Calculated properties

crystal; symmetry; functional; result
Sc2Ca3S5; P63/mmc; r2SCAN; "middle principal plasma frequency normalised by the highest 1; integrated solar absorptance A_sol of an optically flat surface 68 %; visible light transmittance of a film 200 nm thick 11 %; −ε1/ε2 at 555 nm 0.00; reflectance R at λ = 555 nm 10 %; polarization contrast in reflectance at 555 nm 7 points"
Y2Co2In; Cmmm; r2SCAN; "middle principal plasma frequency normalised by the highest 0.64; integrated solar absorptance A_sol of an optically flat surface 43 %; visible light transmittance of a film 10 nm thick 27 %; −ε1/ε2 at 633 nm 0.08; reflectance R at λ = 633 nm 54 %; polarization contrast in reflectance at 633 nm 8 points"
2H-niobium diselenide; -; r2SCAN; "middle principal plasma frequency normalised by the highest 1; integrated solar absorptance A_sol of an optically flat surface 68 %; visible light transmittance of a film 10 nm thick 53 %; −ε1/ε2 at 633 nm 0.00; reflectance R at λ = 633 nm 29 %; polarization contrast in reflectance at 633 nm 6 points"